Simulation summary

1. MgBaLiSbTe (Pnma, no. 62), light: 638, lifetime: 1, gap: HSE06, bands: semilocal, shift: 0.44: a photovoltaic cell's simulation (drift-diffusion from r2SCAN and HSE06, with an input set by hand) (remark: with an input set by hand) monochromatic cell efficiency η at 638 nm 0.40 %, PV cell open circuit voltage under laser light (λ = 638 nm) 1.01 V, J$_{sc}$/P$_{in}$ (638 nm laser) 10 mA/W, FF under 638 nm laser irradiation 46 %